[HSE06+SOC] Bi₂(SO₄)₃ [R3̄], electrons: maximum S²σ/τ at 300 K = 5.1 ×10¹⁰ W/(m K² s), maximum S²σ/τ at 600 K = 4.9 ×10¹⁰ W/(m K² s), maximum S²σ/τ at 900 K = 4.2 ×10¹⁰ W/(m K² s)
[HSE06+SOC] Be(OH)₂ [P2₁2₁2₁], electrons: maximum S²σ/τ at 300 K = 3.0 ×10¹⁰ W/(m K² s), maximum S²σ/τ at 600 K = 8.5 ×10¹⁰ W/(m K² s), maximum S²σ/τ at 900 K = 15 ×10¹⁰ W/(m K² s)
[HSE06+SOC] TeOF₂ [P2₁], holes: maximum S²σ/τ at 300 K = 7.1 ×10¹⁰ W/(m K² s), maximum S²σ/τ at 600 K = 15 ×10¹⁰ W/(m K² s), maximum S²σ/τ at 900 K = 18 ×10¹⁰ W/(m K² s)
[r²SCAN+SOC] ScAlTeO₆ [P3̄1c], electrons: maximum S²σ/τ at 300 K = 14 ×10¹⁰ W/(m K² s), maximum S²σ/τ at 600 K = 32 ×10¹⁰ W/(m K² s), maximum S²σ/τ at 900 K = 46 ×10¹⁰ W/(m K² s)
[HSE06+SOC] ordered ZnSe₀.₅S₀.₅ [R3m], holes: maximum S²σ/τ at 300 K for abs(S) ≥ 100 μV/K = 4.4 ×10¹⁰ W/(m K² s), maximum S²σ/τ at 600 K for abs(S) ≥ 100 μV/K = 20 ×10¹⁰ W/(m K² s)
[HSE06+SOC] GaAl3N4 [P-43m], electrons: maximum S²σ/τ at 300 K = 8.5 ×10¹⁰ W/(m K² s), maximum S²σ/τ at 600 K = 24 ×10¹⁰ W/(m K² s), maximum S²σ/τ at 900 K = 47 ×10¹⁰ W/(m K² s)
[r²SCAN+SOC] SrGa₂As₂ [P2/m], holes (remark: The undoped crystal's own electrons and holes change the coefficient by 10 μV/K or more up to 10¹⁹ per cm³ at 900 K, and the second set's often at heavier doping and lower temperature too. Those values hang on the gap, and on giving electrons and holes the same relaxation time. r2SCAN usually makes a gap too narrow. HSE06 gives these bands a gap of 0.83 eV): maximum S²σ/τ at 300 K = 4.1 ×10¹⁰ W/(m K² s), maximum S²σ/τ at 600 K = 9.0 ×10¹⁰ W/(m K² s), maximum S²σ/τ at 900 K = 13 ×10¹⁰ W/(m K² s)
[HSE06+SOC] Cs₂PoBr₆ [Fm3̄m], holes: maximum S²σ/τ at 300 K = 18 ×10¹⁰ W/(m K² s), maximum S²σ/τ at 600 K = 25 ×10¹⁰ W/(m K² s), maximum S²σ/τ at 900 K = 26 ×10¹⁰ W/(m K² s)